DFT results

| Compound | Case | Method | Vertical distance between the top and bottom atoms [Å] | Mean radial displacement of the defect's first coordination shell (positive outward) [Å] | Largest displacement magnitude among host-lattice atoms [Å] |
|---|---|---|---|---|---|
| InSbSSe2 | neutral Se antisite on the In site in a sheet, periodic cell with 35 atoms | r²SCAN | 6.557 | 0.170 | 0.240 |